Calculated properties

We ran DFT-PBEsol on Ni3AgIn4 [Im-3m] and found that its unit cell volume is 255.2 Å³ and its number of formula units Z is 2.
When tetragonal AgO [P42/mmc] is calculated with DFT-r2SCAN, the cell volume V is 58.08 Å³ and the number of formula units Z is 2.